{"formula": "LiNO3", "sg": "R-3c", "measured": "formation enthalpy -115 kcal/mol", "xc": "r²SCAN", "ΔE_f [eV atom⁻¹]": -1.03}
{"formula": "Li3FeN2", "sg": "Ia-3", "xc": "HSE06", "ΔE_f [eV atom⁻¹]": -0.51}
{"formula": "Th3Te", "sg": "Cmcm", "xc": "r²SCAN", "ΔE_f [eV atom⁻¹]": -0.49}
{"formula": "TiNb2O4", "sg": "P-1", "xc": "r²SCAN+U", "ΔE_f [eV atom⁻¹]": -2.71}
{"formula": "V3Sn", "sg": "P4/mmm", "measured": "V3Sn (cubic, Pm-3n): formation enthalpy -66.9 kJ/mol, or -0.173 eV/atom (298 K)", "xc": "PET-OMat-S (machine-learned potential)", "ΔE_f [eV atom⁻¹]": -0.04}
{"formula": "Y4Pd2In5", "sg": "P2/m", "xc": "r²SCAN", "ΔE_f [eV atom⁻¹]": -0.72}
{"formula": "CuPdSe2", "sg": "Pmna", "xc": "r²SCAN", "ΔE_f [eV atom⁻¹]": -0.26}
{"formula": "Sc10C4O7", "sg": "P-1", "xc": "r²SCAN", "ΔE_f [eV atom⁻¹]": -2.52}